Simulation summary

Li3MgAu2In2 (space group P-4m2); r2SCAN; total spin moment per formula unit: 0.00 μB
ScIr2Si2 (space group I4/mmm); r2SCAN; magnetic moment: 0.00 μB per formula unit
ThHf2N4 (space group Pnma); r2SCAN; magnetic moment: 0.00 μB per formula unit
antifluorite sodium oxide; HSE06+D3; total magnetic moment per formula unit: 0.00 μB
Bi2Sn2Te5 (space group P-3m1); HSE06+D3; magnetic moment: 0.00 μB per formula unit
Ni4Cu (space group I4/m); r2SCAN; net moment: 2.58 μB/formula unit
V6Mn16Rh7 (space group Fm-3m); PBE (remark: another spin order may be lower); total magnetic moment: 38.0 μB per formula unit
Cr6AlSi (space group P4/mmm); optB88-vdW (remark: doubtful; another spin order may be lower); net moment: 4.70 μB per formula unit
Sr4CrTiV2O12 (space group Cmmm); r²SCAN+U; magnetic moment: 0.00 μB/formula unit
Ba2B3S6Br (space group R-3c); HSE06; total spin moment: 0.00 μB/formula unit
Tl2HgGeSe4 (space group I-42m); r2SCAN; total spin moment: 0.00 μB per formula unit
BiCrO3 (space group R-3); r²SCAN+U; magnetic moment per formula unit: 0.00 μB
delta-AuSn; r2SCAN; net magnetic moment: 0.00 μB/formula unit
KNa2ZnF6 (space group P2_1/c); r2SCAN; net moment: 1.0 μB per formula unit
DyTl3 (space group P4/mmm); r2SCAN (remark: 4f moments left out); total magnetic moment per formula unit: 0.00 μB
NaLa4Rh6Ga6 (space group Im-3m); r2SCAN; total magnetic moment: 0.00 μB per formula unit